DFT results

Rb<sub>2</sub>NaMnF<sub>6</sub> (space group I4/mmm, no. 139) | r2SCAN+U+rVV10 | unit cell volume: 294.2 Å³ | number of formula units Z: 2
Ce3SiI3 (space group I4132) | DFT (r2SCAN) | unit cell volume: 2003 Å³ | number of formula units Z: 8
Al<sub>3</sub>As<sub>2</sub>Sb (space group Imm2, no. 44) | DFT-PBE | unit cell volume (12 atoms): 307.1 Å³
Ga<sub>2</sub>SSe<sub>2</sub> (space group Imm2, no. 44) | DFT-PBEsol | unit cell volume (10 atoms): 234.6 Å³
Pd<sub>4</sub>Pt<sub>4</sub>Sb (space group I4/mmm, no. 139) | DFT (r2SCAN) | unit cell volume (Z = 2): 279.5 Å³ | volume per atom: 15.53 Å³
FeCo<sub>2</sub>Ni<sub>4</sub>Cu (space group Pmm2, no. 25) | DFT-PBEsol | unit cell volume: 84.62 Å³ | number of formula units Z: 1 | volume per atom: 10.58 Å³
Li<sub>2</sub>AgTl (space group Fm-3m, no. 225) | DFT-PBE | unit cell volume (Z = 4): 289.1 Å³
Sr<sub>3</sub>PbS<sub>4</sub> (space group Pm-3m, no. 221) | DFT (r2SCAN) | unit cell volume (8 atoms): 218.6 Å³
AgMg<sub>2</sub>InO<sub>4</sub> (space group I-42m, no. 121) | DFT (r2SCAN) | unit cell volume: 221.0 Å³ | number of atoms in the cell: 16
LiPO<sub>3</sub> (lithium metaphosphate) (space group R3c, no. 161) | DFT (r2SCAN) | unit cell volume (hexagonal axes, 30 atoms): 215.1 Å³
cubic lanthanum dihydride | MS2 | unit cell volume: 178.6 Å³ | number of atoms in the cell: 12
PtNi<sub>2</sub>Ga (space group I-4m2, no. 119) | hybrid DFT (HSE06) (remark: doubtful) | unit cell volume (8 atoms): 103.2 Å³ | volume per atom: 12.90 Å³
Pb (space group Fm-3m) | rSCAN | unit cell volume (4 atoms): 124.3 Å³
La2Y2O5(O2) (space group C2/m) | DFT (r2SCAN) | unit cell volume: 319.2 Å³ | number of atoms in the cell: 22 | volume per atom: 14.51 Å³
Cr (chromium) (space group Im-3m, no. 229) | DFT (r2SCAN) | unit cell volume (2 atoms): 22.39 Å³ | volume per atom: 11.19 Å³
NbTi<sub>2</sub>Mo<sub>3</sub>N<sub>6</sub> (space group P3m1, no. 156) | DFT-PBE | unit cell volume: 120.6 Å³ | number of formula units Z: 1
Ti<sub>4</sub>NbCN<sub>4</sub> (space group I4/mmm, no. 139) | DFT (r2SCAN) | unit cell volume (20 atoms): 197.8 Å³
B<sub>3</sub>NAs<sub>2</sub> (space group P3m1, no. 156) | DFT (r2SCAN) | unit cell volume (Z = 2): 134.5 Å³
TiSeHI (space group Cm, no. 8) | PET-OMAD-S+D3(BJ) (machine-learned potential) | unit cell volume: 134.5 Å³ | number of atoms in the cell: 8 | volume per atom: 16.81 Å³
Sb4SeTe5 (space group C2/m) | rev-vdW-DF2 | unit cell volume: 635.7 Å³ | number of formula units Z: 2
zircon-type yttrium chromate(V) | r2SCAN+U | unit cell volume: 316.1 Å³ | number of atoms in the cell: 24
MgCd<sub>2</sub>Hg<sub>2</sub>O<sub>5</sub> (space group P1, no. 1) | r2SCAN+rVV10 | unit cell volume: 155.9 Å³ | number of atoms in the cell: 10
BaInAl3 (space group F222) | DFT (r2SCAN) | unit cell volume (20 atoms): 503.2 Å³
Hg<sub>2</sub>STe (space group P3m1, no. 156) | DFT-PBE | unit cell volume: 128.9 Å³ | number of formula units Z: 1